First-principles data

We ran r²SCAN on RbCrO₃Cl(001) [#14] (top layer O, then O) and found that its vertical relaxation of surface oxygen (negative towards the centre of the slab) is -0.14 Å. When TaNb₂Ir(001) [#131] (top layer half a plane of Ta, then Nb₂Ir) is calculated with r²SCAN, the vertical relaxation of surface tantalum (negative towards the centre of the slab) is -0.17 Å. When the (100) surface of MgAlSi [Pnma] (ending in Mg over Al) is calculated with r²SCAN, the vertical relaxation of surface magnesium (negative towards the centre of the slab) is -0.20 Å. When the (110) surface of DyNiBi [F-43m] (ending in DyNiBi over DyNiBi) is calculated with r²SCAN, the vertical relaxation of surface dysprosium (negative towards the centre of the slab) is -0.09 Å, the vertical relaxation of surface nickel (negative towards the centre of the slab) is -0.22 Å and the vertical relaxation of surface bismuth (negative towards the centre of the slab) is 0.18 Å. When Ge₂Te₃(101̄1) [#162] (top layer Te, then Ge) is calculated with r²SCAN+rVV10, the vertical relaxation of surface tellurium (negative towards the centre of the slab) is -0.13 Å. When the (010) surface of Hg4SeS3 [Pmn21] (ending in Hg2S2 over Hg2SeS) is calculated with r²SCAN+rVV10, the vertical relaxation of surface sulfur (negative towards the centre of the slab) is 0.16 Å and the vertical relaxation of surface mercury (negative towards the centre of the slab) is -0.62 Å. We ran r²SCAN on the (100) surface of LaPd4Pt2 [I4/mmm] (ending in 2 Pd over LaPt2) and found that its vertical relaxation of surface palladium (negative towards the centre of the slab) is -0.17 Å. We ran r²SCAN on L21 Ru₂TiSn(110) (top layer Ru₂TiSn, then Ru₂TiSn) and found that its vertical relaxation of surface ruthenium (negative towards the centre of the slab) is -0.14 Å, its vertical relaxation of surface titanium (negative towards the centre of the slab) is -0.13 Å and its vertical relaxation of surface tin (negative towards the centre of the slab) is 0.26 Å. We ran r²SCAN on Ba₂YTaO₆(110) [#225] (top layer 2 O, then Ba₂YTaO₂) and found that its vertical relaxation of surface oxygen (negative towards the centre of the slab) is -0.18 Å. When B11 TiAg(100) (top layer half a plane of TiAg, then TiAg) is calculated with r²SCAN, the vertical relaxation of surface titanium (negative towards the centre of the slab) is -0.16 Å and the vertical relaxation of surface silver (negative towards the centre of the slab) is -0.06 Å. We ran r²SCAN on La₄As₂O₃S₆(110) [#45] (top layer S, then As and S) and found that its vertical relaxation of surface sulfur (negative towards the centre of the slab) is -0.28 Å. We ran r²SCAN on AgOF(010) [#2] (top layer F, then Ag) and found that its vertical relaxation of surface fluorine (negative towards the centre of the slab) is -0.19 Å.